Calculated properties

Compound & Space group & Functional & Remark & Result \\
\hline
L10 TaIr & - & vdW-DF3-opt1 & - & volume of the unit cell 31.46 Å³; number of formula units Z 1; volume per atom 15.73 Å³ \\
Ni2Cu3Co3 & P-6m2 & PET-OMat-S (machine-learned potential) & - & unit cell volume (Z = 1) 97.34 Å³; volume per atom 12.17 Å³ \\
TaIrCu$_4$ & F$\bar{4}$3m, #216 & DFT-PBEsol & - & unit-cell volume 298.0 Å³; number of atoms in the cell 24 \\
CsZnSb & R3m, #160 & DFT-PBEsol & - & unit cell volume (hexagonal axes, Z = 3) 330.3 Å³; volume per atom 36.70 Å³ \\
In2Ga5Sb3Te6 & F222 & DFT-HSE06 & - & unit-cell volume 2096 Å³; number of formula units Z 4 \\
TiCuFeAl & F-43m & WC & - & unit-cell volume (16 atoms) 202.7 Å³; volume per atom 12.67 Å³ \\
TaAl$_4$ & I4/m, #87 & DFT-HSE06 & - & cell volume V 161.6 Å³; number of formula units Z 2; volume per atom 16.16 Å³ \\
ZnGeTeO$_6$ & P321, #150 & DFT-r2SCAN & - & volume of the conventional unit cell 277.6 Å³; number of formula units Z 3 \\
LiBeN & P2$_1$/c, #14 & DFT-r2SCAN & - & unit cell volume (Z = 4) 94.92 Å³ \\
SrAl$_2$Si$_2$ & P$\bar{3}$m1, #164 & PET-OMAD-S (machine-learned potential) & - & unit cell volume 110.7 Å³; number of atoms in the cell 5; volume per atom 22.13 Å³ \\
LaCrH$_6$ & R$\bar{3}$m, #166 & DFT-r2SCAN & not the ground state & volume of the conventional unit cell (hexagonal axes) 230.4 Å³; number of atoms in the cell 24 \\
SrCa$_5$O$_6$ & C2/m, #12 & DFT-r2SCAN & - & unit cell volume (Z = 2) 344.4 Å³ \\
hcp scandium & - & DFT-PBE & - & volume of the unit cell (2 atoms) 49.30 Å³ \\
Cs$_2$RbScF$_6$ & Fm$\bar{3}$m, #225 & SevenNet-l3i5 (machine-learned potential) & - & unit-cell volume (40 atoms) 867.1 Å³; volume per atom 21.68 Å³ \\
lanthanum tantalate & Cmc2$_1$, #36 & PET-OMAD-S (machine-learned potential) & - & cell volume V 338.3 Å³; number of atoms in the cell 24 \\
Cu$_2$NpBr$_6$ & P2$_1$/c, #14 & r²SCAN+U+rVV10 & - & volume of the unit cell 520.4 Å³; number of atoms in the cell 18 \\
CoSi & Pnma & DFT-PBEsol & - & unit cell volume 90.16 Å³; number of formula units Z 4 \\
Cs2TlLaI6 & Fm-3m & HSEsol & - & unit cell volume (40 atoms) 2116 Å³; volume per atom 52.91 Å³ \\
Cu$_9$Al$_{27}$SbAs$_{17}$Se$_{18}$ & Pmm2, #25 & r²SCANh & - & unit cell volume (Z = 1) 1608 Å³; volume per atom 22.34 Å³ \\
Mg$_3$PdIn & C2/m, #12 & DFT-r2SCAN & - & cell volume (Z = 4) 410.0 Å³; volume per atom 20.50 Å³ \\
CuC$_3$H$_2$O$_4$·H$_2$O & Pmn2$_1$, #31 & r²SCAN+U+rVV10 & - & cell volume 267.8 Å³; number of atoms in the cell 26 \\
Zr$_3$As$_4$ & I$\bar{4}$3d, #220 & DFT-HSE06 & - & cell volume V 536.5 Å³; number of formula units Z 4 \\
Ni$_6$PtSb & Fm$\bar{3}$m, #225 & DFT-r2SCAN & - & volume of the conventional unit cell (32 atoms) 393.6 Å³ \\
CdZnSeTe & R3m, #160 & mBEEF & - & conventional cell volume (hexagonal axes) 348.5 Å³; number of atoms in the cell 12; volume per atom 29.04 Å³ \\
NaZnHI$_2$ & Pmmm, #47 & DFT-PBEsol & - & cell volume (Z = 1) 118.6 Å³ \\
PdNi$_3$Si$_4$ & Pm, #6 & MACE-MPA-0 (machine-learned potential) & - & conventional cell volume 102.1 Å³; number of atoms in the cell 8; volume per atom 12.76 Å³ \\
MnFe3PtB4 & P42mc & DFT-r2SCAN & - & cell volume V (Z = 2) 164.5 Å³ \\
open-framework silicon (Si24) & Cmcm, #63 & DFT (LDA) & - & unit cell volume (24 atoms) 514.9 Å³; volume per atom 21.45 Å³ \\
Ag6SnSb & Pmm2 & DFT-PBEsol & - & unit cell volume 147.1 Å³; number of atoms in the cell 8; volume per atom 18.39 Å³ \\
W$_6$GeSi$_2$ & P$\bar{6}$2m, #189 & DFT (LDA) & - & cell volume V (Z = 1) 130.0 Å³; volume per atom 14.44 Å³ \\
AsTeCl & F$\bar{4}$3m, #216 & r²SCAN+rVV10 & - & cell volume V 1339 Å³; number of atoms in the cell 48; volume per atom 27.89 Å³ \\
rutile chromium dioxide & - & DFT-r2SCAN & - & unit cell volume (6 atoms) 56.46 Å³ \\